DFT results

CoCu (P-6m2) by PBEsol -> conventional cell volume (2 atoms) 21.84 Å³
La₂Cu₂AlInGa₄ (Pmm2) by HSE06 -> conventional cell volume 200.7 Å³, number of formula units Z 1